DFT results

## RhNiLaP$_2$ (P4/nmm)
r²SCAN results
remark: metallic, and in good metals electrons carry most of the heat
bulk-to-shear modulus ratio: 1.88
longitudinal sound velocity: 5.85 km s⁻¹
sound velocity v$_T$ (shear mode): 3.27 km s⁻¹
mean acoustic wave velocity: 3.64 km s⁻¹
Debye characteristic temperature: 429 K
minimum phonon thermal conductivity: 1.1 W/(m·K)

## In$_4$Au$_3$PdBa$_2$ (P-4m2)
r²SCAN results
interband imaginary permittivity ε″ at 3 eV: 5.8
interband imaginary permittivity ε″ at 5 eV: 5.6

## GaBe$_2$CuTe$_4$ (I-4)
r²SCAN results
magnetic moment per atom: 0.00 μB/atom

## Zn$_6$Pd$_3$Mg$_2$ (P-1)
r²SCAN results
magnesium electric field gradient (V$_{zz}$): -0.72 ×10²¹ V/m²
asymmetry parameter η of the Mg EFG tensor: 0.97
abs(C$_Q$) for Mg: 3.46 MHz
frequency of the uppermost Mg NQR line: 0.920 MHz

## Ba2Ir2Zn (Immm)
HSE06 results
calculated band gap: 0.00 eV

## ZnCo$_4$Ta (F-43m)
r²SCAN results
absorption cross section per particle volume (C$_{abs}$/V) for a small sphere immersed in water, 400 to 700 nm: 12 μm²/μm³
absorption cross section per particle volume (C$_{abs}$/V) for a small sphere immersed in water, 700 to 1350 nm: 3.8 μm²/μm³

## Cu$_2$MgBaSi$_2$ (P-3m1)
r²SCAN results
real part of the dielectric function at 633 nm: 3.8
ε″(633 nm): 9.1

## MoZr$_3$N$_4$ (Pmm2)
r²SCAN results
electronic DOS in a window of about ±0.2 eV centered on the Fermi energy: 0.422 states/eV per atom

## HfSiTe (P4/nmm)
r2SCAN+rVV10 results
remark: metallic, and in good metals electrons carry most of the heat
Wiedemann–Franz estimate of the electron thermal conductivity in r2SCAN at 300 K: 45 W/(m·K)
bulk-to-shear modulus ratio: 1.25
longitudinal sound velocity: 3.66 km s⁻¹
sound velocity v$_T$ (shear mode): 2.28 km s⁻¹
mean acoustic wave velocity: 2.51 km s⁻¹
Debye characteristic temperature: 266 K
minimum phonon thermal conductivity: 0.58 W/(m·K)

## CaRuRhP2 (I-4m2)
r²SCAN results
calcium electric field gradient (V$_{zz}$): -1.17 ×10²¹ V/m²
asymmetry parameter η of the Ca EFG tensor: 0.00
abs(C$_Q$) for Ca: 1.15 MHz
frequency of the uppermost Ca NQR line: 0.247 MHz
ruthenium electric field gradient (V$_{zz}$): -2.30 ×10²¹ V/m²
asymmetry parameter η of the Ru EFG tensor: 0.00

## BaSi$_7$P$_{10}$ (P1), native P interstitial (P$_{i}$)
HSE06 results
remark: further charges may be stable
(3+/+) transition level above the valence band: 0.67 eV
(3+/+) transition level below the conduction band: 0.71 eV
(+/0) donor level above the valence band: 1.35 eV
donor ionization energy (+/0): 0.03 eV

## Ba2Ge (Pnma), electrons
HSE06+SOC results
thermoelectric power (TEP) at 300 K with doping of 1e+18 per cubic centimetre: -357 μV K⁻¹
thermoelectric power (TEP) at 300 K with doping of 1e+19 per cubic centimetre: -174 μV K⁻¹
thermoelectric power (TEP) at 300 K with doping of 1e+20 per cubic centimetre: -58 μV K⁻¹

## ordered BaAgAs$_{0.5}$P$_{0.5}$ (P-6m2)
r2SCAN+rVV10 results
energy separation between the two highest valence bands: 0.00 eV

## Al$_7$Ag (Fm-3m), Sn atom occupying an Al lattice site (Sn$_{Al}$) (next to 2 Ag and 10 Al), site fraction 1/28
r²SCAN results
energy of substitution: 0.88 eV

## Pt$_5$Co$_4$ (I4/mmm), (100)-oriented surface, half a plane of Co$_2$Pt termination above Co$_2$Pt
r²SCAN results
WF: 4.57 eV

## SnZrO$_4$ (C2/c), (001)-oriented surface, 3.8 Å slab
r²SCAN results
calculated band gap: 3.34 eV